{"formula": "Mo2Ti3Ge3", "sg": "P6_3/mcm", "xc": "r2SCAN meta-GGA", "total spin moment [μB/formula unit]": 0.00}
{"formula": "PdHgS2", "sg": "P2_1/c", "xc": "r²SCAN+rVV10", "total spin moment [μB/formula unit]": 0.00}
{"formula": "AlBi2S4Cl", "sg": "C2/m", "xc": "HSE06+D3", "total spin moment [μB/formula unit]": 0.00}
{"formula": "WNiPb2O6", "sg": "I4/m", "xc": "r2SCAN meta-GGA", "remark": "another spin order may be lower", "total spin moment [μB/formula unit]": 2.0}
{"formula": "CdMg2Te3", "sg": "Cc", "xc": "HSE06 hybrid DFT", "total spin moment [μB/formula unit]": 0.00}
{"formula": "AgHoSb2", "sg": "P4/nmm", "xc": "DFT (PBEsol)", "remark": "4f moments left out", "total spin moment [μB/formula unit]": 0.00}
{"formula": "C14 Co2Nb", "xc": "r2SCAN meta-GGA", "total spin moment [μB/formula unit]": 3.8}
{"formula": "LaB2C6", "sg": "Pmmm", "xc": "r2SCAN meta-GGA", "total spin moment [μB/formula unit]": 0.00}
{"formula": "AgNi5", "sg": "Cmmm", "xc": "PBEsol+SOC", "remark": "another spin order may be lower", "total spin moment [μB/formula unit]": 2.72}
{"formula": "CdPdCe", "sg": "P-62m", "xc": "MS-B86bl", "total spin moment [μB/formula unit]": 0.92}
{"formula": "Nb2Se3S", "sg": "R3m", "xc": "optB86b-vdW", "total spin moment [μB/formula unit]": 0.00}
{"formula": "Ag2AuTi", "sg": "P4/mmm", "xc": "DFT (PBEsol)", "remark": "another spin order may be lower", "total spin moment [μB/formula unit]": 0.96}
{"formula": "PdMn7", "sg": "Im-3m", "xc": "v2-sregTM", "remark": "another spin order may be lower", "total spin moment [μB/formula unit]": 26.67}
{"formula": "Cd2Hg2MgTe5", "sg": "I-4m2", "xc": "r²SCANh", "total spin moment [μB/formula unit]": 0.00}
{"formula": "Sn2VTaSe8", "sg": "P-1", "xc": "MS-B86bl", "remark": "another spin order may be lower", "total spin moment [μB/formula unit]": 1.79}
{"formula": "Hg4Cd5ZnTe2S8", "sg": "C2", "xc": "r²SCAN+rVV10", "total spin moment [μB/formula unit]": 0.00}
{"formula": "Cr4Mn5Al", "sg": "P4/mmm", "xc": "r2SCAN meta-GGA", "total spin moment [μB/formula unit]": 6.55}
{"formula": "HfRaF6", "sg": "Fm-3m", "xc": "PBE0", "total spin moment [μB/formula unit]": 0.00}
{"formula": "Ti2HfTe4", "sg": "C2/m", "xc": "r²SCAN+rVV10", "total spin moment [μB/formula unit]": 1.78}
{"formula": "Mn2PaGe2", "sg": "I4/mmm", "xc": "r2SCAN meta-GGA", "total spin moment [μB/formula unit]": 0.4}
{"formula": "PtRuFeNb", "sg": "Pmmm", "xc": "r2SCAN meta-GGA", "total spin moment [μB/formula unit]": 2.69}
{"formula": "ZrNa2O3", "sg": "C2/m", "xc": "r²SCAN+rVV10", "total spin moment [μB/formula unit]": 0.00}
{"formula": "NbBa2O3N", "sg": "Cmcm", "xc": "r2SCAN meta-GGA", "total spin moment [μB/formula unit]": 0.00}
{"formula": "Eu5MgSb3", "sg": "P6_3/mcm", "xc": "PBE+U", "remark": "another spin order may be lower", "total spin moment [μB/formula unit]": 35.87}
{"formula": "LaTlO2", "sg": "R3m", "xc": "r2SCAN meta-GGA", "total spin moment [μB/formula unit]": 0.00}
{"formula": "FeC2N2S2", "sg": "P-1", "xc": "DFT-LDA", "total spin moment [μB/formula unit]": 0.00}
{"formula": "NiCo2Pt12", "sg": "I4/m", "xc": "DFT (PBEsol)", "remark": "another spin order may be lower", "total spin moment [μB/formula unit]": 7.29}
{"formula": "CoMn3Y2Si4", "sg": "P-4m2", "xc": "TM", "remark": "another spin order may be lower", "total spin moment [μB/formula unit]": 6.57}
{"formula": "Ti2Na2As2O", "sg": "I4/mmm", "xc": "r²SCAN+rVV10", "total spin moment [μB/formula unit]": 0.00}
{"formula": "Sn3Cd2Ba3", "sg": "Cmcm", "xc": "r2SCAN meta-GGA", "total spin moment [μB/formula unit]": 0.00}
{"formula": "C15 Cr2Zr", "xc": "DFT (PBEsol)", "total spin moment [μB/formula unit]": 0.00}
{"formula": "WMg3N4", "sg": "Fmm2", "xc": "HSE06 hybrid DFT", "total spin moment [μB/formula unit]": 0.00}